Simulation summary

Compound	Space group	System	Method	Remark	Result
La3CmO4Cl4	Pmm2	-	r²SCAN	-	ΔE_hull 4 meV/atom; E_coh 6.12 eV/atom; density 6.25 g/cc; net magnetic moment 0.00 μB per formula unit; E_form (SOC) -3.440 eV/atom
TaNbP2	Pmm2	+0.75% biaxial strain in the (010) plane	HSE12s	-	mean atomic volume 16 Å3/atom
BaCoNiAs2	I-4m2	-	r2SCAN with spin–orbit coupling	-	MAE/V 0.12 MJ/m³; magnetic anisotropy ΔE 0.077 meV per magnetic atom
RbCo2Se3	Cmcm	temperature: 300 K	r²SCAN	metallic, and in good metals electrons carry most of the heat; the lattice part leaves out scattering by electrons, so may be too high	phonon thermal conductivity 0.62 W/m·K; k_L (no isotope scattering) 0.62 W/m·K; lattice thermal conductivity κ_L for 100 nm grains 0.57 W/m·K; thermal diffusivity due to phonons 0.41 mm²/s; constant-volume volumetric heat capacity ρc_v 1.51 MJ/(m³ K); C_v-weighted anharmonic phonon linewidth as % of frequency 4.2
Sr2PtSnO6	P21/c	temperature: 600 K	r²SCAN	-	cubic force at classical thermal amplitudes (% of harmonic) 23; percent of heat-carrying phonon scattering due to four-phonon processes 16; percent of lattice heat conduction due to interband phonon tunneling 31
Gd3AlS6	Cmc21	-	r²SCAN	-	ΔE_hull 0.0 meV/atom; E_coh 5.44 eV/atom; density 4.90 g/cc
In2SnBi2(113) surface	C2/m	outermost layer SnBi, subsurface In	r2SCAN+rVV10	-	surface relaxation Δz of the outer Sn atoms (relative to the slab center, outward positive) -0.26 Å; surface relaxation Δz of the outer Bi atoms (relative to the slab center, outward positive) -0.28 Å
Co5Pd	P-3m1	-	PET-OMat-S (machine-learned potential)	-	G_Hill 90.98 GPa; E_VRH 233.2 GPa; c11 333.8 GPa; c12 122.6 GPa; c13 86.81 GPa; c33 340.0 GPa
Pt15Zn4Sb	P4/mmm	-	r²SCAN	-	number of electrons in occupied 5p states per Sb atom 3.0; centroid of the occupied Sb 5p PDOS (E_F = 0) -5.87 eV
V5W3O20	P1	-	r2SCAN+U	-	C11 130 GPa; C12 68.5 GPa; C13 88.3 GPa; C22 289 GPa; C23 107 GPa; C33 221 GPa
NbMnPt2	P4/mmm	-	r²SCAN	-	N(E_F) including spin-orbit coupling 0.28 per eV per atom; atomisation energy per atom including spin-orbit effects 5.58 eV/atom
Mg4In3Bi	Pmma	-	r²SCAN	metallic, and in good metals electrons carry most of the heat	ratio of bulk modulus to shear modulus 5.11; longitudinal speed of sound 3.16 km s⁻¹; transverse wave speed c_T 1.25 km s⁻¹; v_m 1.41 km s⁻¹; Debye temperature θ_D 146 K; minimum phonon thermal conductivity 0.38 W/m·K